Computed values

Cl₆Cu₃O₁₂Te₄Yb₃ (P2/c, #13); r2SCAN+rVV10; unit cell volume: 923.4 Å³; number of atoms in the cell: 56; volume per atom: 16.49 Å³
BiCl₆Fr (R3̄, #148); SOGGA; unit cell volume (hexagonal axes, Z = 3): 749.8 Å³
Cl₆InPbSc (P312, #149); WC; volume of the unit cell: 265.6 Å³; number of atoms in the cell: 9; volume per atom: 29.51 Å³
Ag₂FeGeSe₄ (Pmn2₁, #31); PBEsol (remark: not the ground state); cell volume V (16 atoms): 380.6 Å³
B₂MgO₄ (I4̄, #82); r²SCAN; unit cell volume: 115.6 Å³; number of atoms in the cell: 14
Cs2PaOBr5 (I4mm); r2SCAN+rVV10; unit cell volume: 642.1 Å³; number of formula units Z: 2; volume per atom: 35.67 Å³
As₂CdRb₂Sr (P4̄m2, #115); r2SCAN+D4+SOC; unit cell volume: 199.5 Å³; number of formula units Z: 1; volume per atom: 33.25 Å³
LuSe₂ (Pma2, #28); r²SCAN; cell volume: 266.2 Å³; number of atoms in the cell: 12; volume per atom: 22.18 Å³
ordered PbSn₂Te₀.₅S₀.₅Se₂ (Cmmm, #65); PBEsol; volume of the unit cell (24 atoms): 657.5 Å³; volume per atom: 27.39 Å³
Br₄CsFe (P4/mmm, #123); PBEsol; cell volume V: 206.7 Å³; number of atoms in the cell: 6
AlC₂Cr₄P (P6̄m2, #187); r²SCAN; volume of the conventional unit cell (8 atoms): 89.20 Å³
cubic perovskite AgO₃Ta; r2SCAN+rVV10; unit cell volume (Z = 1): 61.53 Å³; volume per atom: 12.31 Å³
CoGePtSi (Pm, #6); r²SCAN; conventional cell volume: 112.0 Å³; number of atoms in the cell: 8
Rh2SnSb (Pmc21); r²SCAN; cell volume: 148.4 Å³; number of atoms in the cell: 8
AlAu₈ (I4/mmm, #139); r²SCAN; unit cell volume: 309.6 Å³; number of formula units Z: 2
CrCoPt2 (I4/mmm); r²SCAN (remark: not the ground state); unit cell volume: 110.5 Å³; number of atoms in the cell: 8
Se₃Y₂ (Pnma, #62); rev-vdW-DF2; volume of the unit cell: 484.4 Å³; number of formula units Z: 4
LiBO2 (Ima2); HSE06; volume of the conventional unit cell: 123.5 Å³; number of atoms in the cell: 16
Bi₃LiO₆ (R3̄, #148); r2SCAN+D4; unit cell volume (hexagonal axes): 415.5 Å³; number of formula units Z: 3; volume per atom: 13.85 Å³
ordered Ga₀.₅Al₀.₅N (R3m, #160); r²SCAN; unit cell volume (hexagonal axes, 24 atoms): 261.6 Å³; volume per atom: 10.90 Å³
ClSbSr₂ (R3̄m, #166); HSE06; cell volume V (hexagonal axes, Z = 3): 422.7 Å³
B19 MoPt; PET-OMAD-S (machine-learned potential); unit cell volume (Z = 2): 59.43 Å³; volume per atom: 14.86 Å³
AlB3As4 (R3m); PBEsol; cell volume V (hexagonal axes, 24 atoms): 375.1 Å³
CuHgO₆Se₂ (P2₁/c, #14); BEEF-vdW; unit cell volume (Z = 4): 655.6 Å³; volume per atom: 16.39 Å³